Calculated properties

Crystal & Symmetry & Method & Remark & Formation energy per atom [eV per atom] \\
\hline
WOI2 & P-1 & r2SCAN+rVV10 & - & -0.9 \\
V3Rh4Cu & Pmma & r2SCAN meta-GGA & - & -0.3 \\
Ti$_{4}$N$_{4}$At$_{3}$Br & Fmm2, #42 & r2SCAN+SOC & doubtful: it includes the strain energy of another functional's geometry & -1.3 \\
cesium sodium lutetium fluoride Cs$_{2}$NaLuF$_{6}$ & Fm$\bar{3}$m, #225 & r2SCAN meta-GGA & - & -3.6 \\
strontium zinc titanium oxide SrZnTi$_{2}$O$_{6}$ & C2/c, #15 & r2SCAN meta-GGA & - & -3.0 \\
TmBi2O4Cl & P4/mmm & r2SCAN+rVV10 & - & -2.3 \\
aluminate sodalite Ca$_{4}$Al$_{6}$O$_{12}$Te & - & r2SCAN meta-GGA & - & -3.2 \\
BaAg4Cu3F12 & Im-3 & r2SCAN meta-GGA & - & -1.8 \\